DFT results

When monoclinic MgCoCm2O6 (space group P2_1/c) is calculated with r2SCAN+U, the oxygen 2p occupation number per atom is 5.0 and the oxygen 2p band centre (filled states only, valence band top at zero) is -2.82 eV.

We ran DFT (r2SCAN) on tetragonal BaMg8Zn4 intermetallic (space group I4/mmm) and found that its barium 5p occupation number per atom is 6.0, its band center ε_5p − E_F of occupied Ba states is -13.52 eV, its zinc 3d occupation number per atom is 10 and its band center ε_3d − E_F of occupied Zn states is -7.43 eV.

When Ag2Ga12Te19 (space group P1) is calculated with r2SCAN+rVV10, the silver 4d occupation number per atom is 9.9, the silver 4d band centre (filled states only, valence band top at zero) is -3.57 eV, the gallium 4s occupation number per atom is 1.2, the gallium 4s band centre (filled states only, valence band top at zero) is -7.11 eV, the gallium 4p occupation number per atom is 1.9 and the tellurium 5s occupation number per atom is 1.7.

We ran DFT (r2SCAN) on monoclinic LaSiF7 (space group P2_1/c) and found that its lanthanum 5d occupation number per atom is 0.8, its lanthanum 5d band centre (filled states only, valence band top at zero) is -2.36 eV, its lanthanum 4f occupation number per atom is 0.2, its lanthanum 4f band centre (filled states only, valence band top at zero) is -1.44 eV, its silicon 3p occupation number per atom is 0.6 and its silicon 3p band centre (filled states only, valence band top at zero) is -4.17 eV.